Mo₂Se₃Te [Pm] was studied in r2SCAN+rVV10, where its cell volume V equals 135.3 Å³ and its number of atoms in the cell equals 6.
Within r²SCAN, LaTe₂ [P2₁/c] is found to have a unit cell volume of 391.5 Å³ and a number of formula units Z of 4.
WNi2Al [Fm-3m] was studied in r²SCAN, where its cell volume V equals 202.2 Å³ and its number of atoms in the cell equals 16.
Sr₃Sn₄Te₇ [R3] was studied in r2SCAN+rVV10, where its cell volume (hexagonal axes) equals 1443 Å³, its number of atoms in the cell equals 42 and its volume per atom equals 34.36 Å³.
gamma-InSe [R3m] was studied in r2SCAN+D3(BJ), where its cell volume V (hexagonal axes, Z = 6) equals 354.8 Å³ and its volume per atom equals 29.57 Å³.
SrNiCuGa [R3m] was studied in r²SCAN, where its conventional cell volume (hexagonal axes) equals 239.9 Å³, its number of formula units Z equals 3 and its volume per atom equals 20.00 Å³.
Within PET-OMAD-S (machine-learned potential), W3TiCN3 [P4mm] is found to have a volume of the unit cell (Z = 1) of 81.83 Å³.
Within SCAN, WCuAl₄ [I4/mmm] is found to have a unit cell volume (Z = 2) of 208.1 Å³ and a volume per atom of 17.34 Å³.
PdNi [P6̄m2] was studied in CHGNet 0.3.0 (machine-learned potential), where its cell volume (2 atoms) equals 26.75 Å³.
Within r2SCAN+rVV10, Heusler Co₂NbGa is found to have a cell volume of 206.1 Å³ and a number of atoms in the cell of 16.
YCl₃ [C2/m] was studied in r2SCAN+D3(BJ), where its cell volume (Z = 4) equals 479.0 Å³ and its volume per atom equals 29.94 Å³.
Pb4CdTe5 [R-3m] was studied in r²SCAN, where its cell volume (hexagonal axes) equals 1003 Å³, its number of atoms in the cell equals 30 and its volume per atom equals 33.42 Å³.
Within PET-OMAD-S (machine-learned potential), TiNbMoAl2 [P-1] is found to have a volume of the unit cell (10 atoms) of 158.4 Å³ and a volume per atom of 15.84 Å³.
Within PBE, K₂LiBiCl₆ [P4/mmm] is found to have a unit cell volume (10 atoms) of 318.1 Å³ and a volume per atom of 31.81 Å³.
Ba₂MgBiSb [Cmc2₁] was studied in HSE06, where its cell volume (Z = 4) equals 787.2 Å³.
MnCo₇ [P4/mmm] was studied in PET-OMat-S (machine-learned potential), where its unit-cell volume equals 88.40 Å³, its number of atoms in the cell equals 8 and its volume per atom equals 11.05 Å³.